Computed values

DFT (r2SCAN) run on irarsite (IrAsS) [P2_13] finished: net magnetisation = 0.00 μB per formula unit
DFT (r2SCAN) run on MgCu3O4 [Cmmm] (remark: another spin order may be lower) finished: net magnetisation = 2.65 μB per formula unit
DFT (r2SCAN) run on Ag2CdSnSe4 [Pmn2_1] finished: net magnetisation = 0.00 μB per formula unit
DFT (r2SCAN) run on LiTi4Si4 [Immm] finished: net magnetisation = 0.00 μB per formula unit
DFT (r2SCAN) run on Rb2RuOs3O12 [R-3m] finished: net magnetisation = 0.00 μB per formula unit
r2SCAN+U run on Rb2CrCl5 [P4/mmm] finished: net magnetisation = 0.00 μB per formula unit
DFT (r2SCAN) run on Mn5GeO8 [Imm2] finished: net magnetisation = 3.5 μB per formula unit
DFT (PBEsol) run on CdCo3O4 [R3m] (remark: not the ground state) finished: net magnetisation = 8.57 μB per formula unit